{"compound": "intermetallic LiSc₃Ru₂", "space_group": "P4/mmm", "method": "r2SCAN", "absorption of a small sphere in water (400 to 700 nm) [μm²/μm³]": 18, "absorption of a small sphere in water (700 to 1350 nm) [μm²/μm³]": 7.6}
{"compound": "Ti₄InC₂Se", "space_group": "P6̄m2", "method": "r2SCAN", "absorption of a small sphere in water (400 to 700 nm) [μm²/μm³]": 15, "absorption of a small sphere in water (700 to 1350 nm) [μm²/μm³]": 5.6}
{"compound": "intermetallic Zr₆Zn₅Ga", "space_group": "Immm", "method": "r2SCAN", "absorption of a small sphere in water (400 to 700 nm) [μm²/μm³]": 13, "absorption of a small sphere in water (700 to 1350 nm) [μm²/μm³]": 4.1}
{"compound": "calcium gold gallium antimonide Ca₂Au₃Ga₄Sb", "space_group": "P4̄m2", "method": "r2SCAN", "absorption of a small sphere in water (400 to 700 nm) [μm²/μm³]": 16, "absorption of a small sphere in water (700 to 1350 nm) [μm²/μm³]": 5.4}
{"compound": "calcium palladium silicide Ca₃Pd₄Si₄", "space_group": "I4̄3m", "method": "r2SCAN", "absorption of a small sphere in water (400 to 700 nm) [μm²/μm³]": 23, "absorption of a small sphere in water (700 to 1350 nm) [μm²/μm³]": 7.0}
{"compound": "thorium iridium boride ThIr₃B₂", "space_group": "P6/mmm", "method": "r2SCAN", "absorption of a small sphere in water (400 to 700 nm) [μm²/μm³]": 14, "absorption of a small sphere in water (700 to 1350 nm) [μm²/μm³]": 3.2}
{"compound": "rhodium bismuth antimonide RhBiSb", "space_group": "P2₁/c", "method": "r2SCAN", "absorption of a small sphere in water (400 to 700 nm) [μm²/μm³]": 9.9, "absorption of a small sphere in water (700 to 1350 nm) [μm²/μm³]": 3.9}
{"compound": "intermetallic Ca₈Rh₃Au₂", "space_group": "Cmmm", "method": "r2SCAN", "absorption of a small sphere in water (400 to 700 nm) [μm²/μm³]": 33, "absorption of a small sphere in water (700 to 1350 nm) [μm²/μm³]": 5.3}
{"compound": "Y3PtAl3", "space_group": "C2/m", "method": "r2SCAN", "absorption of a small sphere in water (400 to 700 nm) [μm²/μm³]": 24, "absorption of a small sphere in water (700 to 1350 nm) [μm²/μm³]": 6.9}
{"compound": "Sc3S4", "space_group": "C2/m", "method": "r2SCAN", "absorption of a small sphere in water (400 to 700 nm) [μm²/μm³]": 3.5, "absorption of a small sphere in water (700 to 1350 nm) [μm²/μm³]": 12}
{"compound": "intermetallic NiZn₈Ga₂", "space_group": "C2/m", "method": "r2SCAN", "absorption of a small sphere in water (400 to 700 nm) [μm²/μm³]": 8.0, "absorption of a small sphere in water (700 to 1350 nm) [μm²/μm³]": 2.6}
{"compound": "LaPd2PtSi", "space_group": "I4mm", "method": "r2SCAN", "absorption of a small sphere in water (400 to 700 nm) [μm²/μm³]": 16, "absorption of a small sphere in water (700 to 1350 nm) [μm²/μm³]": 6.3}
{"compound": "Pt2GaGe", "space_group": "Pmmn", "method": "r2SCAN", "absorption of a small sphere in water (400 to 700 nm) [μm²/μm³]": 16, "absorption of a small sphere in water (700 to 1350 nm) [μm²/μm³]": 8.1}
{"compound": "ScIn2Se4", "space_group": "R-3m", "method": "r²SCAN+rVV10", "absorption of a small sphere in water (400 to 700 nm) [μm²/μm³]": 3.8, "absorption of a small sphere in water (700 to 1350 nm) [μm²/μm³]": 7.3}
{"compound": "intermetallic Ag₅Zn₂Al₂", "space_group": "P1̄", "method": "r2SCAN", "absorption of a small sphere in water (400 to 700 nm) [μm²/μm³]": 15, "absorption of a small sphere in water (700 to 1350 nm) [μm²/μm³]": 3.3}
{"compound": "intermetallic Ni₃Ir", "space_group": "Pmm2", "method": "r2SCAN", "absorption of a small sphere in water (400 to 700 nm) [μm²/μm³]": 11, "absorption of a small sphere in water (700 to 1350 nm) [μm²/μm³]": 2.9}
{"compound": "PrBi", "space_group": "P4/mmm", "method": "r²SCAN+rVV10", "absorption of a small sphere in water (400 to 700 nm) [μm²/μm³]": 11, "absorption of a small sphere in water (700 to 1350 nm) [μm²/μm³]": 3.8}
{"compound": "niobium gallium germanide Nb₅GaGe₂", "space_group": "I4/mcm", "method": "r2SCAN", "absorption of a small sphere in water (400 to 700 nm) [μm²/μm³]": 12, "absorption of a small sphere in water (700 to 1350 nm) [μm²/μm³]": 4.9}
{"compound": "Pr3Cu4Sn4", "space_group": "Immm", "method": "r2SCAN", "absorption of a small sphere in water (400 to 700 nm) [μm²/μm³]": 12, "absorption of a small sphere in water (700 to 1350 nm) [μm²/μm³]": 5.0}
{"compound": "intermetallic Hf₂CuGa₂", "space_group": "C2/m", "method": "r2SCAN", "absorption of a small sphere in water (400 to 700 nm) [μm²/μm³]": 18, "absorption of a small sphere in water (700 to 1350 nm) [μm²/μm³]": 5.2}
{"compound": "LaYMg2", "space_group": "P4/mmm", "method": "r2SCAN", "absorption of a small sphere in water (400 to 700 nm) [μm²/μm³]": 19, "absorption of a small sphere in water (700 to 1350 nm) [μm²/μm³]": 4.9}
{"compound": "intermetallic HfPdAgZn", "space_group": "F4̄3m", "method": "r2SCAN", "absorption of a small sphere in water (400 to 700 nm) [μm²/μm³]": 23, "absorption of a small sphere in water (700 to 1350 nm) [μm²/μm³]": 6.1}
{"compound": "MgZrRuRh", "space_group": "P4mm", "method": "r2SCAN", "absorption of a small sphere in water (400 to 700 nm) [μm²/μm³]": 14, "absorption of a small sphere in water (700 to 1350 nm) [μm²/μm³]": 6.5}
{"compound": "Mg3AgZn8", "space_group": "R3m", "method": "r2SCAN", "absorption of a small sphere in water (400 to 700 nm) [μm²/μm³]": 6.8, "absorption of a small sphere in water (700 to 1350 nm) [μm²/μm³]": 2.7}
{"compound": "Sr2Pd2Zn3", "space_group": "C2/m", "method": "r2SCAN", "absorption of a small sphere in water (400 to 700 nm) [μm²/μm³]": 30, "absorption of a small sphere in water (700 to 1350 nm) [μm²/μm³]": 5.7}
{"compound": "intermetallic TiVWCr", "space_group": "F4̄3m", "method": "r2SCAN", "absorption of a small sphere in water (400 to 700 nm) [μm²/μm³]": 9.9, "absorption of a small sphere in water (700 to 1350 nm) [μm²/μm³]": 5.1}
{"compound": "intermetallic NiPtBi₄", "space_group": "P2/m", "method": "r²SCAN+rVV10", "absorption of a small sphere in water (400 to 700 nm) [μm²/μm³]": 14, "absorption of a small sphere in water (700 to 1350 nm) [μm²/μm³]": 4.4}
{"compound": "intermetallic Ga₃Al₄", "space_group": "Immm", "method": "r2SCAN", "absorption of a small sphere in water (400 to 700 nm) [μm²/μm³]": 1.8, "absorption of a small sphere in water (700 to 1350 nm) [μm²/μm³]": 0.69}
{"compound": "nickel germanide Ni₃Ge₂", "space_group": "Pmma", "method": "r2SCAN", "absorption of a small sphere in water (400 to 700 nm) [μm²/μm³]": 21, "absorption of a small sphere in water (700 to 1350 nm) [μm²/μm³]": 4.4}
{"compound": "intermetallic La₄AgGa", "space_group": "P4/mcc", "method": "r2SCAN", "absorption of a small sphere in water (400 to 700 nm) [μm²/μm³]": 19, "absorption of a small sphere in water (700 to 1350 nm) [μm²/μm³]": 3.6}
{"compound": "intermetallic Ga₅Al₂", "space_group": "P4/mbm", "method": "r2SCAN", "absorption of a small sphere in water (400 to 700 nm) [μm²/μm³]": 2.9, "absorption of a small sphere in water (700 to 1350 nm) [μm²/μm³]": 0.67}
{"compound": "intermetallic CePt₃", "space_group": "Pm3̄m", "method": "r2SCAN", "absorption of a small sphere in water (400 to 700 nm) [μm²/μm³]": 6.0, "absorption of a small sphere in water (700 to 1350 nm) [μm²/μm³]": 3.2}